r²SCAN run on LaNiGe [P6̄m2] finished: elastic tensor component C11 = 138 GPa, elastic tensor component C12 = 95.7 GPa, elastic tensor component C13 = 61.3 GPa, elastic tensor component C33 = 127 GPa, elastic tensor component C44 = 25.4 GPa
r²SCAN run on Hf3CoRhCuAl3 [P-6] finished: elastic tensor component C11 = 261 GPa, elastic tensor component C12 = 87.2 GPa, elastic tensor component C13 = 122 GPa, elastic tensor component C33 = 204 GPa, elastic tensor component C44 = 116 GPa
r2SCAN+rVV10 run on Y₂Se₃ [C2/c] finished: elastic tensor component C44 = 45.6 GPa, elastic tensor component C55 = 35.7 GPa, elastic tensor component C66 = 25.9 GPa, elastic tensor component C15 = -8.6 GPa, elastic tensor component C25 = 15.4 GPa, elastic tensor component C35 = 1.8 GPa
r2SCAN+U run on 15R-BaMnO3 [R-3m] finished: elastic tensor component C11 = 197 GPa, elastic tensor component C12 = 69.0 GPa, elastic tensor component C13 = 42.6 GPa, elastic tensor component C33 = 276 GPa, elastic tensor component C44 = 25.7 GPa, elastic tensor component C14 = 1.3 GPa
r²SCAN run on Ba₆MgIn₅ [Cmmm] finished: elastic tensor component C44 = 21.9 GPa, elastic tensor component C55 = 22.2 GPa, elastic tensor component C66 = 7.2 GPa
r²SCAN run on Sc₄Zr₃O₁₂ [P1] finished: elastic tensor component C24 = -6.9 GPa, elastic tensor component C25 = -13.8 GPa, elastic tensor component C26 = 23.7 GPa, elastic tensor component C34 = 21.0 GPa, elastic tensor component C35 = 1.1 GPa, elastic tensor component C36 = -19.7 GPa
r2SCAN+rVV10 run on BaAg2VSe3S [P1] finished: elastic tensor component C11 = 59.8 GPa, elastic tensor component C12 = 35.5 GPa, elastic tensor component C13 = 29.2 GPa, elastic tensor component C22 = 53.7 GPa, elastic tensor component C23 = 32.1 GPa, elastic tensor component C33 = 74.8 GPa
r²SCAN run on AlPO₄ [I4̄] finished: elastic tensor component C16 = -3.0 GPa
r²SCAN run on BaSrSnGe [Amm2] finished: elastic tensor component C11 = 66.5 GPa, elastic tensor component C12 = 22.6 GPa, elastic tensor component C13 = 14.3 GPa, elastic tensor component C22 = 69.3 GPa, elastic tensor component C23 = 23.7 GPa, elastic tensor component C33 = 55.2 GPa
r²SCAN run on Mg2HfZn9 [R-3m] finished: elastic tensor component C11 = 151 GPa, elastic tensor component C12 = 80.5 GPa, elastic tensor component C13 = 49.7 GPa, elastic tensor component C33 = 179 GPa, elastic tensor component C44 = 52.4 GPa, elastic tensor component C14 = 16.4 GPa
r²SCAN run on Mg₃CuAl₃Ge₂ [P6̄2m] finished: elastic tensor component C11 = 146 GPa, elastic tensor component C12 = 49.5 GPa, elastic tensor component C13 = 37.9 GPa, elastic tensor component C33 = 150 GPa, elastic tensor component C44 = 39.4 GPa
r2SCAN+rVV10 run on C₁₂H₁₂Cu₃N₈ [P1̄] finished: elastic tensor component C44 = 12.0 GPa, elastic tensor component C55 = 25.6 GPa, elastic tensor component C66 = 20.4 GPa, elastic tensor component C14 = 4.7 GPa, elastic tensor component C15 = 5.7 GPa, elastic tensor component C16 = 5.2 GPa
r²SCAN run on La₂Pd₂Al [Immm] finished: elastic tensor component C11 = 125 GPa, elastic tensor component C12 = 60.6 GPa, elastic tensor component C13 = 72.6 GPa, elastic tensor component C22 = 118 GPa, elastic tensor component C23 = 56.2 GPa, elastic tensor component C33 = 116 GPa
r²SCAN run on Sr₂IrZn₂ [C2/m] finished: elastic tensor component C11 = 57.4 GPa, elastic tensor component C12 = 27.0 GPa, elastic tensor component C13 = 23.9 GPa, elastic tensor component C22 = 73.5 GPa, elastic tensor component C23 = 40.6 GPa, elastic tensor component C33 = 81.7 GPa
r2SCAN+rVV10 run on olivine-type Ca₂GeS₄ finished: elastic tensor component C11 = 55.5 GPa, elastic tensor component C12 = 36.6 GPa, elastic tensor component C13 = 31.9 GPa, elastic tensor component C22 = 69.6 GPa, elastic tensor component C23 = 35.6 GPa, elastic tensor component C33 = 92.9 GPa
r²SCAN run on Y3Ga7Al2 [Cmmm] finished: elastic tensor component C11 = 146 GPa, elastic tensor component C12 = 55.8 GPa, elastic tensor component C13 = 37.2 GPa, elastic tensor component C22 = 136 GPa, elastic tensor component C23 = 55.4 GPa, elastic tensor component C33 = 118 GPa
r²SCAN run on CaYRu₂Si₄ [Pm] finished: elastic tensor component C11 = 234 GPa, elastic tensor component C12 = 94.9 GPa, elastic tensor component C13 = 69.5 GPa, elastic tensor component C22 = 180 GPa, elastic tensor component C23 = 92.1 GPa, elastic tensor component C33 = 222 GPa
r2SCAN+rVV10 run on CsNaSe [P4/nmm] finished: elastic tensor component C11 = 38.7 GPa, elastic tensor component C12 = 8.6 GPa, elastic tensor component C13 = 16.8 GPa, elastic tensor component C33 = 32.1 GPa, elastic tensor component C44 = 7.7 GPa, elastic tensor component C66 = 16.2 GPa
r²SCAN run on TiAgZn6 [P4/mmm] finished: elastic tensor component C11 = 178 GPa, elastic tensor component C12 = 51.4 GPa, elastic tensor component C13 = 86.2 GPa, elastic tensor component C33 = 142 GPa, elastic tensor component C44 = 67.8 GPa, elastic tensor component C66 = 32.1 GPa
r2SCAN+rVV10 run on BiInS₂ [R3̄m] finished: elastic tensor component C11 = 85.2 GPa, elastic tensor component C12 = 25.5 GPa, elastic tensor component C13 = 32.0 GPa, elastic tensor component C33 = 44.7 GPa, elastic tensor component C44 = 33.8 GPa, elastic tensor component C14 = 18.6 GPa
r²SCAN run on FeCo [Fd3̄m] finished: elastic tensor component C11 = 297 GPa, elastic tensor component C12 = 149 GPa, elastic tensor component C44 = 141 GPa
r²SCAN run on MnNiRuGe [F4̄3m] finished: elastic tensor component C11 = 270 GPa, elastic tensor component C12 = 170 GPa, elastic tensor component C44 = 107 GPa
r²SCAN run on CsZnBP₂O₈ [P1̄] finished: elastic tensor component C11 = 66.6 GPa, elastic tensor component C12 = 24.9 GPa, elastic tensor component C13 = 16.8 GPa, elastic tensor component C22 = 56.1 GPa, elastic tensor component C23 = 20.8 GPa, elastic tensor component C33 = 72.1 GPa
r2SCAN+rVV10 run on HgZn₃Se₄ [Pmn2₁] finished: elastic tensor component C11 = 96.3 GPa, elastic tensor component C12 = 50.8 GPa, elastic tensor component C13 = 40.2 GPa, elastic tensor component C22 = 96.3 GPa, elastic tensor component C23 = 40.0 GPa, elastic tensor component C33 = 118 GPa